With PBE, we obtain for CrCl2 in I4/mmm a magnetic moment per formula unit of 0.00 μB.
With r2SCAN, we obtain for Pd3Se8 in R-3 a magnetic moment per formula unit of 0.00 μB.
Calculations on NiPd3 in P4/nmm with WC yield a magnetic moment per formula unit of 1.05 μB.
With PBE+U, we obtain for BiMn2NiO6 in Cmcm (remark: another spin order may be lower) a magnetic moment per formula unit of 5.0 μB.
With PBEsol, we obtain for MnCoFe6Pd2Ni2 in Pm (remark: doubtful; another spin order may be lower) a magnetic moment per formula unit of 15.75 μB.
Calculations on RhCu in P-6m2 with PBE yield a magnetic moment per formula unit of 0.41 μB.
With r2SCAN, we obtain for Mg2GaTaO6 in R3 a magnetic moment per formula unit of 0.00 μB.
Calculations on CoPd5 in P-62m with HSE03 (remark: doubtful: the run may have ended in a false, metastable or unconverged electronic or spin state) yield a magnetic moment per formula unit of 4.03 μB.
Calculations on CdAs2O6 in P-31m with r2SCAN yield a magnetic moment per formula unit of 0.00 μB.
With r2SCAN+U, we obtain for Ni3MnO4 in C2/m a magnetic moment per formula unit of 0.00 μB.
Calculations on Sc3FeO6 in R-3 with r2SCAN (remark: not the ground state) yield a magnetic moment per formula unit of 5.0 μB.
Calculations on CsTiOF3 in P-62m with r2SCAN+rVV10 yield a magnetic moment per formula unit of 0.00 μB.
With PBEsol, we obtain for MnNi2 in Immm (remark: not the ground state; doubtful) a magnetic moment per formula unit of 2.06 μB.
Calculations on CaYZn4 in Immm with r2SCAN yield a magnetic moment per formula unit of 0.00 μB.
Calculations on Cu6NbO8 in I422 with r2SCAN yield a magnetic moment per formula unit of 0.00 μB.
Calculations on MgCu2WO6 in R3 with PBEsol (remark: another spin order may be lower) yield a magnetic moment per formula unit of 1.97 μB.